Within RPBE, the (10-10) surface of U₅Ge₄ (space group #193) is found to have a DFT (RPBE) adsorption energy for C* of 1.30 eV.
The (1 1 0) surface of RuW₅N₆ (space group #139) was studied in RPBE, where its DFT (RPBE) adsorption energy for C* equals 1.74 eV.
Within RPBE, the (0001) surface of Pt₇Ag₅B₂ (space group #157) (slab: large) is found to have a DFT (RPBE) adsorption energy for C* of 3.81 eV, an E_ads of CH₃ (RPBE) of 0.80 eV and a RPBE ΔΔE_ads (C − CH₃) of 3.01 eV.